Calculated properties

compound	space group	system	theory	remark	result
Ag₅PSe₆	C2/m	-	r2SCAN	-	(ρλ)_max (worst transport axis) 32.7 ×10⁻¹⁶ Ω m²
clinopyroxene cobalt metagermanate	-	-	r2SCAN+U	-	max. phonon frequency 869 1/cm; maximum ωLO(Γ) 849 1/cm; first moment of the normalized phonon density of states 385 1/cm; Debye temperature from the first moment of the phonon density of states 740 K; width of the largest phonon bandgap 99 1/cm; zero-point vibrational energy 71.7 meV per atom
wurtzite gallium(III) arsenide	P6₃mc	-	HSE06+SOC	-	σaa/τ at zero doping and T = 600 K 1.8e-05 ×10¹⁸ per Ω m s; σaa/τ at zero doping and T = 900 K 0.0022 ×10¹⁸ per Ω m s; σc/τ (undoped, 600 K) 1.2e-05 ×10¹⁸ per Ω m s; σc/τ (undoped, 900 K) 0.0014 ×10¹⁸ per Ω m s
FeTaTe2	P21/c	-	r2SCAN+rVV10	the magnetic order is undecided	maximum local magnetic moment 2.37 μB; Js 0.25 T; magnitude of the spin polarisation P at the Fermi energy 41 %; energy advantage of parallel spin alignment over the best alternative arrangement 1 meV per magnetic atom
potassium magnesium telluride K₂MgTe₂	Ibam	-	r2SCAN+rVV10	-	mh* along c 1.1 mₑ; hole eff. mass (b direction) 4.2 mₑ; hole mass along the a-axis 11 mₑ
AlNbₓTa₁₋ₓO₄ (x = 0.9)	C2/m	random alloy	HSE06	-	theoretical E_gap with SO coupling 5.12 eV; theoretical direct band gap 5.39 eV; theoretical bandgap bowing coefficient b 0.82 eV
Sr₇Hf(BO₃)₆	R3̄	Si substituting for B	DD-RSH-CAM	-	(+1/-1) transition level above the valence band 6.18 eV; (+1/-1) transition level below the conduction band 2.10 eV
Zr₄InN₂S	P6̄m2	-	r2SCAN	-	average DOS within approximately ±0.2 eV of the Fermi level 0.379 states/eV per atom
tantalum niobium germanide Ta₄NbGe₃	I4/mcm	-	r2SCAN	-	Ta 5d PDOS at EF (states/eV/Ta atom) 0.58; Nb 4d PDOS at EF (states/eV/Nb atom) 0.50; Ge 4s PDOS at EF (states/eV/Ge atom) 0.013; Ge 4p PDOS at EF (states/eV/Ge atom) 0.090
sodium mercury arsenide NaHgAs	Pnma	(100) face	r2SCAN+rVV10	-	surface formation energy 0.4 J m-2
intermetallic LaMg₄Co	Pmma	-	r2SCAN	-	formation energy from the elements 0.0 eV/atom
Ni4AuAl3	P4/mmm	-	r2SCAN	-	total DOS at the Fermi energy calculated with SOC 0.55 per eV per atom
Rb₂GeCl₄F₂	C2/m	-	HSE06	-	theoretical E_gap 4.5 eV
yttrium gallium oxide YGaO₃	R3̄c	-	r2SCAN	-	dNN(Ga–O) 1.96 Å; dNN(Y–O) 2.22 Å
cesium potassium thallium bromide Cs₄KTl₃Br₈	R3̄m	-	HSE06	-	theoretical E_gap with SO coupling 4.02 eV
Cd₄SSe₃	Pm	ε_biax = -1.6% in the (001) plane	evGW0@r2SCAN	-	theoretical minimum direct energy gap 1.526 eV
lead sulfide PbS₅	P2₁/m	-	optB86b-vdW	-	total magnetic moment per atom 0.0 μB per atom
chromium zirconium oxide CrZr₄O₈	P2₁2₁2	-	r2SCAN	-	theoretical density 5.94 g/cm^3; cohesive energy of the solid 7.11 eV/atom; Fermi-level density of states 0.072 per eV per atom
Ba2Pt3AgZn4	P-4m2	-	r2SCAN	-	bulk modulus B0 81 GPa
Ca₃Al₃NbSi₂O₁₄	P321	-	r2SCAN	-	dNN(Si–O) 1.60 Å; dNN(Al–O) 1.76 Å; dNN(Nb–O) 1.98 Å; dNN(Ca–O) 2.36 Å
scandium platinum silicide Sc₃Pt₇Si₄	P1̄	neutral Si-on-Pt antisite defect (next to 4 Si), 28-atom simulation cell, with respect to the elemental phases	PBEsol	-	formation energy E_f 2.1 eV
intermetallic TaW	P2₁/m	-	r2SCAN	-	average Bader charge of Ta 0.47 e; average Bader charge of W -0.47 e
barium cadmium phosphide BaCd₂P₂	P3̄m1	-	r2SCAN	-	lowest zone-center optical phonon frequency (negative if imaginary) 69.17 1/cm
Pd(111) on YF3(010) (β-YF3 structure)	-	-	r2SCAN+rVV10	-	interface spacing 2.38 Å
intermetallic CuAu₅	P4/mmm	-	r2SCAN	-	Cu 3d PDOS at EF (states/eV/Cu atom) 0.11; Au 5d PDOS at EF (states/eV/Au atom) 0.087
rock-salt CdS	Fm-3m	+2% biaxial strain in the (001) plane	PET-OMat-S (machine-learned potential)	-	elastic strain energy 5.759 meV per atom; mean in-plane normal stress in the tension-positive convention 2.168 GPa
intermetallic Sc₄NiZn₃	P4/mmm	-	r2SCAN	-	Im ε_inter at ħω = 0.5 eV 23; Im ε_inter at ħω = 0.75 eV 21; Im ε_inter at ħω = 1 eV 16; Im ε_inter at ħω = 1.25 eV 11; Im ε_inter at ħω = 1.5 eV 12; Im ε_inter at ħω = 2 eV 12
intermetallic HgYAuGa	F4̄3m	-	WC	-	lowest zone-center optical phonon frequency (negative if imaginary) 86.82 1/cm
cerium hafnium oxide CeHf₃O₈	P1̄	O self-interstitial	r2SCAN with HSE06 band edges	-	zero-phonon line (ZPL) for electron capture at q = -1 2.24 eV; lattice reorganization energy λ (e⁻ capture, initial q = -1) 1.37 eV; mean phonon energy of the q → q − 1 electron-capture transition with q = -1 51 meV; lower limit of the Huang-Rhys parameter for electron capture at q = -1 26.8; classical barrier for electron capture by multiphonon emission at a center of charge -1 0.14 eV; PL band maximum ħω_max for radiative capture of a CBM electron in charge state -1 0.87 eV
Na2Te2O7	Imma	-	r2SCAN+SOC	The holes are so heavy that they may hop rather than move in bands, which the calculation assumes	intrinsic carrier concentration at 900 K 1.1e+16 cm^-3
rubidium osmium oxide RbOs₂O₆	Fd3̄m	-	LAK	-	formation energy from the elements -1.4 eV/atom
Ni2SeS	Cmm2	-	r2SCAN	-	stiffness matrix element C11 86.0 GPa; stiffness matrix element C12 35.7 GPa; stiffness matrix element C13 33.1 GPa; stiffness matrix element C22 70.5 GPa; stiffness matrix element C23 30.1 GPa; stiffness matrix element C33 76.5 GPa